Calculated properties

We ran a learned potential, on a structure that the potential relaxed and DFT didn't on YLiSi (P-6m2) and found that its volume of the MLFF-optimized structure without DFT optimization is 19.27 Å³ per atom, its MLIP formation energy (MLIP-relaxed structure, no DFT relaxation) is -0.504 eV atom⁻¹ and its machine-learned force field energy above the hull of competing phases (MLFF-optimised geometry, not optimised by DFT) is 152 meV atom⁻¹.